DFT results

We ran r²SCAN on AuNiFe6 (#139) and found that its cell volume V is 201.0 Å³ and its number of atoms in the cell is 16.

When Mo2K3OBr10 (#139) is calculated with MACE-MPA-0 (machine-learned potential), the unit cell volume (Z = 2) is 1068 Å³.

We ran r²SCAN+rVV10 on K2UPuS6 (P21/c) and found that its volume of the conventional unit cell (Z = 2) is 531.0 Å³.

We ran rVV10 on Mo (Im-3m) and found that its volume of the conventional unit cell is 32.38 Å³, its number of atoms in the cell is 2 and its volume per atom is 16.19 Å³.

We ran PET-OMat-S (machine-learned potential) on ZnLaAsN (#160) and found that its unit-cell volume (hexagonal axes) is 252.3 Å³ and its number of atoms in the cell is 12.

When Ge2ZrHfO6 (#123) is calculated with LDA, the cell volume V is 132.4 Å³ and the number of formula units Z is 1.

When SrMn(CO3)2 (R-3c) is calculated with r²SCAN+U, the cell volume (hexagonal axes, Z = 6) is 730.2 Å³.

When Mo11Ta12PdO48 (#42) is calculated with r²SCAN+U, the unit cell volume (288 atoms) is 3459 Å³ and the volume per atom is 12.01 Å³.

When Co2TaB2 (#12) is calculated with r²SCAN, the volume of the unit cell (20 atoms) is 194.0 Å³ and the volume per atom is 9.700 Å³.

When SnRhY2 (#123) is calculated with r²SCAN, the cell volume V (Z = 1) is 93.28 Å³.

When Sn2PdLa3 (#62) is calculated with r²SCAN, the conventional cell volume is 740.9 Å³ and the number of atoms in the cell is 24.

When Al3GaSc2N6 (#8) is calculated with PBE, the unit cell volume is 288.6 Å³ and the number of atoms in the cell is 24.

We ran PBE on ordered RhGe0.5Si0.5 (#31) and found that its cell volume (8 atoms) is 118.0 Å³.

We ran GFN1-xTB (tight binding) on ZrSi3C4 (#156) and found that its conventional cell volume (8 atoms) is 101.3 Å³.

We ran r²SCAN on Rh3Sn4 (R-3m) and found that its unit cell volume (hexagonal axes, 21 atoms) is 421.6 Å³.

We ran PBEsol on ordered Na0.5Li0.5Ta0.5Nb0.5O3 (#146) and found that its conventional cell volume (hexagonal axes) is 339.3 Å³ and its number of atoms in the cell is 30.

We ran HSE06 on MnZr3O (#221) and found that its volume of the unit cell is 88.22 Å³ and its number of atoms in the cell is 5.

We ran PBE on Cu3Ni (#47) and found that its volume of the conventional unit cell is 46.34 Å³, its number of atoms in the cell is 4 and its volume per atom is 11.59 Å³.

We ran r²SCAN on Nd2GeO5 (#14) and found that its cell volume V (32 atoms) is 464.6 Å³.

We ran r²SCAN+rVV10 on C5H7Cl3O (P21/c) and found that its unit-cell volume is 757.1 Å³, its number of formula units Z is 4 and its volume per atom is 11.83 Å³.

When Cu2O(SeO3) (P21/c) is calculated with r²SCAN, the volume of the unit cell (28 atoms) is 353.1 Å³.

We ran rVV10 on PdTa2 (#129) and found that its volume of the unit cell is 105.1 Å³, its number of atoms in the cell is 6 and its volume per atom is 17.51 Å³.

When zinc-blende AlAs (F-43m) is calculated with PBEsol, the conventional cell volume is 183.7 Å³ and the number of formula units Z is 4.

We ran rev-vdW-DF2 on Sn2HfS6 (#12) and found that its cell volume (18 atoms) is 411.9 Å³ and its volume per atom is 22.88 Å³.

When copper (#139) is calculated with EAM (force field), the cell volume (2 atoms) is 23.63 Å³ and the volume per atom is 11.81 Å³.

We ran HSE06 on ilmenite-type lithium niobate (#148) and found that its volume of the unit cell (hexagonal axes) is 333.6 Å³, its number of formula units Z is 6 and its volume per atom is 11.12 Å³.

When MoTa2 (#164) is calculated with HSE06, the conventional cell volume is 102.3 Å³ and the number of atoms in the cell is 6.

When YF3 (Immm) is calculated with r²SCAN, the volume of the unit cell is 238.6 Å³, the number of formula units Z is 4 and the volume per atom is 14.91 Å³.

When Cd6SeTe5 (P-4m2) is calculated with Stillinger-Weber (force field), the unit cell volume (12 atoms) is 394.5 Å³.

When rutile-type tantalum dioxide is calculated with r²SCAN, the unit cell volume is 70.57 Å³ and the number of formula units Z is 2.

We ran N12 on Be2Hg2Se3Te (R3m) and found that its volume of the conventional unit cell (hexagonal axes) is 579.5 Å³, its number of formula units Z is 3 and its volume per atom is 24.14 Å³.

We ran r²SCAN on Ti7Be3N9 (#160) and found that its unit cell volume (hexagonal axes) is 502.2 Å³, its number of atoms in the cell is 57 and its volume per atom is 8.810 Å³.